First-principles data

## ZnInGaO4 (Cmcm), Zn vacancy
r2SCAN with HSE06 band edges results
(2+/0) defect level above the top of the valence band: 0.27 eV
(2+/0) defect level below the bottom of the conduction band: 2.47 eV
(1-/2-) defect level above the top of the valence band: 1.73 eV
(1-/2-) defect level below the bottom of the conduction band: 1.01 eV

## Be<sub>2</sub>Ge<sub>2</sub>As<sub>3</sub>P (C2, no. 5), H interstitial (H<sub>i</sub>)
r2SCAN with HSE06 band edges results
(1+/1-) defect level above the top of the valence band: 0.93 eV
(1+/1-) defect level below the bottom of the conduction band: 0.40 eV

## Rb<sub>2</sub>Bi<sub>2</sub>(SeO<sub>3</sub>)<sub>3</sub>F<sub>2</sub> (Cm, no. 8), substitutional N on the O site (N<sub>O</sub>), 2a site at (0.94, 0, 0.42)
r2SCAN with HSE06 band edges results
(0/1-) defect level above the top of the valence band: 1.49 eV
(0/1-) defect level below the bottom of the conduction band: 3.04 eV

## GaN (gallium nitride), Cd-Si pair (Cd<sub>Ga</sub>–Si<sub>Ga</sub>)
DFT-r2SCAN results
(1+/0) defect level above the top of the valence band: -0.12 eV

## antimonselite (antimony selenide), substitutional F on the Se site (F<sub>Se</sub>), 4c site (0.37, 0.25, 0.55)
r2SCAN+rVV10 with HSE06 band edges results
remark: further charges may be stable
(1+/1-) defect level above the top of the valence band: 1.01 eV
(1+/1-) defect level below the bottom of the conduction band: 0.40 eV

## zinc-blende GaAs (F-43m), Mg on Ga's site
DD-RSH-CAM results
(0/1-) defect level above the top of the valence band: 0.03 eV
(0/1-) defect level below the bottom of the conduction band: 1.50 eV
observed: GaAs (F-43m): defect level above the valence band = 0.0288 eV (for Mg, acceptor), defect level above the valence band = 0.03 eV (for Mg, shallow acceptor)

## α-quartz silica, Mg-Sn pair (Mg<sub>Si</sub>–Sn<sub>Si</sub>)
DFT-HSE06 results
remark: the host may rearrange around Mg_Si–Sn_Si(+2); the host may rearrange around Mg_Si–Sn_Si(0)
(2+/0) defect level above the top of the valence band: 0.22 eV
(2+/0) defect level below the bottom of the conduction band: 7.56 eV

## HP2-SiS2 (P21/c), F on S's site, site 4e at 0.41 0.14 0.58
r2SCAN with HSE06 band edges results
(1+/0) defect level above the top of the valence band: 1.88 eV
(1+/0) defect level below the bottom of the conduction band: 1.98 eV
(0/1-) defect level above the top of the valence band: 2.76 eV
(0/1-) defect level below the bottom of the conduction band: 1.10 eV

## BaGa2Si2O8 (C2/c), Ga on Si's site, site 8f at 0.14 0.07 0.9
DFT-HSE06 results
(0/1-) defect level above the top of the valence band: 1.17 eV
(0/1-) defect level below the bottom of the conduction band: 4.83 eV

## AgBi<sub>2</sub>InS<sub>5</sub> (Cmc2<sub>1</sub>, no. 36), substitutional Ni on the In site (Ni<sub>In</sub>)
DFT-HSE06 results
remark: further charges may be stable
(1-/2-) defect level above the top of the valence band: 1.76 eV
(1-/2-) defect level below the bottom of the conduction band: 0.10 eV

## C<sub>19</sub>H<sub>13</sub>BrO<sub>3</sub>S (P-1, no. 2), substitutional N on the O site (N<sub>O</sub>), 2i site at (0.28, 0.72, 0.01)
DFT-HSE06 results
(0/1-) defect level above the top of the valence band: 1.50 eV
(0/1-) defect level below the bottom of the conduction band: 2.02 eV

## Sr<sub>3</sub>Al<sub>2</sub>P<sub>4</sub> (C2/c, no. 15), substitutional Li on the Sr site (Li<sub>Sr</sub>), Wyckoff 4e, x = 0, y = 0.1, z = 0.25
DD-RSH-CAM results
(1+/1-) defect level above the top of the valence band: 0.57 eV
(1+/1-) defect level below the bottom of the conduction band: 1.61 eV